First-principles data

compound & space group & case & method & remark & result \\
\hline
CaAg5Sn2 & Immm & - & r2SCAN meta-GGA & - & calculated energy gap 0.0 eV \\
NaNpF4 & I41/amd & - & r2SCAN+U & - & net magnetic moment μ 0.0 μB/atom \\
orthorhombic SrCuScTe$_{2}$S & Cmcm & electrons & r2SCAN + spin-orbit coupling & The undoped crystal's own electrons and holes change the coefficient by 10 μV/K or more up to 10¹⁸ per cm³ at 600 K and up to 10¹⁹ at 900 K, and the second set's often at heavier doping and lower temperature too. Those values hang on the gap, and on giving electrons and holes the same relaxation time. r2SCAN usually makes a gap too narrow. HSE06 gives these bands a gap of 0.90 eV & peak thermoelectric power factor per relaxation time at 600 K for a thermopower magnitude of 100 μV/K or more 9.7 ×10¹⁰ W/(m K² s) \\
triclinic K$_{3}$TcO$_{2}$(CN)$_{4}$ & P$\bar{1}$ & - & r2SCAN meta-GGA & - & bulk modulus B$_{0}$ 21 GPa \\
tetragonal LaCoGe$_{3}$ & I4mm & - & r2SCAN meta-GGA & - & phonon cutoff energy 35 meV \\
simmonsite Na$_{2}$LiAlF$_{6}$ & - & - & r2SCAN meta-GGA & - & Na a-axis RMS displacement at 298 K 0.119 Å; rms vibrational amplitude of Na in the b direction at 298 K 0.120 Å; 298 K rms displacement ⟨u_c²⟩^(1/2) of sodium atoms 0.124 Å; Li a-axis RMS displacement at 298 K 0.122 Å; rms vibrational amplitude of Li in the b direction at 298 K 0.122 Å; 298 K rms displacement ⟨u_c²⟩^(1/2) of lithium atoms 0.117 Å \\
Nb2Rh2AlSb & I-42d & on the lattice of Nb2Rh2InSb & GGA-PBEsol & - & arithmetic mean of the Voigt and Reuss shear moduli 66.23 GPa; Young's modulus E in the Hill approximation 172.1 GPa; elastic stiffness coefficient c$_{11}$ 222.4 GPa; elastic stiffness coefficient c$_{12}$ 105.5 GPa; elastic stiffness coefficient c$_{13}$ 103.8 GPa \\
2H-tungsten disulfide & P6$_{3}$/mmc & ($\mathrm{Ta_{W}}$–$\mathrm{V_{W}}$) defect complex & r2SCAN meta-GGA & - & ε(−2/−1) − E$_{v}$ 0.52 eV \\
tetragonal LiCu$_{2}$TaTe$_{4}$ & P$\bar{4}$2m & temperature: 600, bands: hse06, carriers: holes, doping: 19 & strained cells' stresses (r2SCAN+rVV10) & - & P-wave modulus M as provided to AMSET 40 GPa \\
cubic TaNbWMo & F$\bar{4}$3m & +0.75% [001] uniaxial strain & MS1 & - & D(E) averaged from about 0.2 eV below to about 0.2 eV above E$_{F}$ 0.601 states/eV per atom; avg. Fermi velocity v$_{F}$ 7.838 10⁵ m/s; strain energy 0.691 meV atom⁻¹; uniaxial tensile stress (negative in compression) 2.026 GPa \\
Rh2Cu3Zn3 & Pmmm & - & r2SCAN meta-GGA & - & real part of the relative permittivity at 633 nm -1.9; Im(ε) at 633 nm 21 \\
orthorhombic Na$_{2}$PtS$_{2}$ & Cmc2$_{1}$ & - & r2SCAN meta-GGA & signs depend on the cell's orientation & r51 Pockels coefficient -2.82 pm/V; r33 Pockels coefficient 1.74 pm/V; r23 Pockels coefficient -1.63 pm/V; r13 Pockels coefficient -1.22 pm/V; r42 Pockels coefficient -0.11 pm/V \\